{"compound": "RuH3", "space_group": "Pm-3m", "method": "rSCAN", "unit cell volume (Z = 1) [Å³]": 22.03, "volume per atom [Å³]": 5.507}
{"compound": "tetragonal Ti4As5", "space_group": "I4/m", "method": "DFT (LDA)", "volume of the conventional unit cell (Z = 2) [Å³]": 312.7, "volume per atom [Å³]": 17.37}